Calculated properties

| Compound | Space group | Case | Functional | Result | measured |
|---|---|---|---|---|---|
| Bi$_{12}$SiO$_{20}$ | I23 | - | r2SCAN | static k value 42 | static permittivity = 56 (dc) |
| α-alane (AlH$_{3}$) | - | electron carriers | r2SCAN with spin–orbit coupling | maximum PF/τ at 300 K 2.6 ×10¹⁰ W/(m K² s); maximum PF/τ at 600 K 7.2 ×10¹⁰ W/(m K² s); maximum PF/τ at 900 K 13 ×10¹⁰ W/(m K² s) | - |
| GaFe$_{14}$Ge | Cmmm | - | r2SCAN with spin–orbit coupling | total spin magnetisation (μ₀M_spin) 2.21 T | - |
| Cu2ZnSiS2Te2 | Fmm2 | - | PET-MAD-S 1.6+D3(BJ) (machine-learned potential) | bulk modulus B$_{0}$ 69 GPa | - |